We ran r2SCAN+rVV10 on melt-quenched amorphous HfO$_2$-Al$_2$O$_3$-La$_2$O$_3$-ZrO$_2$ (molar ratio 57.9:16.4:9.4:16.4) (remark: a learned potential made the glass) and found that its vibrational entropy at 300 K is 2.31 k_B per atom and its ZPE is 70.6 meV per atom.
We ran r2SCAN+rVV10 on amorphous silicon boron lanthanum oxide (Si0.57B0.23La0.2O1.785) (remark: a learned potential made the glass) and found that its vibrational entropy at 300 K is 1.95 k_B per atom and its ZPE is 99.7 meV per atom.
We ran r²SCAN on amorphous Fe59P23Si18 (remark: a learned potential made the glass) and found that its vibrational entropy at 300 K is 3.08 k_B per atom and its ZPE is 45.5 meV per atom.
When a-Te-Ge (11 at.% Ge, balance Te) is calculated with r2SCAN+rVV10 (remark: a learned potential made the glass), the vibrational entropy at 300 K is 6.11 k_B per atom and the ZPE is 17.2 meV per atom.
When amorphous Al49B39Si12 oxynitride with 35% N is calculated with r2SCAN+rVV10 (remark: a learned potential made the glass), the vibrational entropy at 300 K is 1.38 k_B per atom and the ZPE is 111 meV per atom.
We ran r2SCAN+rVV10 on amorphous Sb19Ge8S55Te18 (remark: a learned potential made the glass) and found that its vibrational entropy at 300 K is 4.53 k_B per atom and its ZPE is 32.6 meV per atom.
We ran r2SCAN+rVV10 on a-Al26.4Si16.2O28.7N28.7 (remark: a learned potential made the glass) and found that its vibrational entropy at 300 K is 1.42 k_B per atom and its ZPE is 99.5 meV per atom.
When amorphous Al66Hf24Y10 oxide is calculated with r2SCAN+rVV10 (remark: a learned potential made the glass), the vibrational entropy at 300 K is 1.92 k_B per atom and the ZPE is 81.8 meV per atom.
When amorphous gallium aluminum tin oxide (Ga0.65Al0.29Sn0.06O1.53) is calculated with r2SCAN+rVV10 (remark: a learned potential made the glass), the vibrational entropy at 300 K is 2.06 k_B per atom and the ZPE is 77.1 meV per atom.
We ran r²SCAN on W-Si-Zr-Ti metallic glass (17 at.% Si, 13 at.% Zr and 9 at.% Ti, balance W) (remark: a learned potential made the glass) and found that its vibrational entropy at 300 K is 4.07 k_B per atom and its ZPE is 33.1 meV per atom.
We ran r2SCAN+rVV10 on amorphous Si38Hf36La26 oxide (remark: a learned potential made the glass) and found that its vibrational entropy at 300 K is 2.32 k_B per atom and its ZPE is 78.0 meV per atom.
We ran r2SCAN+rVV10 on amorphous aluminum hafnium strontium oxide (Al0.55Hf0.4Sr0.05O1.675) (remark: a learned potential made the glass) and found that its vibrational entropy at 300 K is 2.04 k_B per atom and its ZPE is 78.9 meV per atom.
We ran r2SCAN+rVV10 on amorphous tantalum niobium bismuth oxide (Ta0.5Nb0.3Bi0.2O2.3) (remark: a learned potential made the glass) and found that its vibrational entropy at 300 K is 2.62 k_B per atom and its ZPE is 68.0 meV per atom.
We ran r2SCAN+rVV10 on amorphous silicon germanium tungsten titanium oxide (Si0.4Ge0.28W0.24Ti0.08O2.24) (remark: a learned potential made the glass) and found that its vibrational entropy at 300 K is 2.18 k_B per atom and its ZPE is 87.5 meV per atom.
When amorphous Sb14Ge12Ga8Te66 is calculated with r2SCAN+rVV10 (remark: a learned potential made the glass), the vibrational entropy at 300 K is 5.79 k_B per atom and the ZPE is 19.0 meV per atom.
We ran r2SCAN+rVV10 on amorphous lanthanum zirconium hafnium oxide (La0.5Zr0.4Hf0.1O1.75) (remark: a learned potential made the glass) and found that its vibrational entropy at 300 K is 2.74 k_B per atom and its ZPE is 58.3 meV per atom.